First-principles data

Mo/GaP(110) contact by r2SCAN with HSE06 band edges (remark: this method failed a lab check: a barrier's change between two contacts on one III–V crystal; this method failed a lab check: a barrier's change between two nitrides or other such compounds on Si or Ge) -> electron barrier height 0.95 eV, hole barrier height 1.28 eV; vs expt.: Mo on GaP: Schottky barrier for electrons 1.13 eV (300 K)
Ti3Au/GaN(10-10) contact by r2SCAN with HSE06 band edges (remark: this method failed its lab check) -> electron barrier height 1.07 eV, hole barrier height 2.09 eV